Simulation summary

Within DFT-r2SCAN, MgSc4ZrN6 in C2/m, #12 is found to have a calculated density of 4.61 g cm⁻³, an energy above the convex hull of competing phases of 2 meV per atom and a cohesive energy of the solid of 6.34 eV/atom.
Within r²SCAN+rVV10, amorphous Ti83Pb17 oxide (remark: a learned potential made the glass) is found to have a mass density (ρ) of 4.90 g cm⁻³.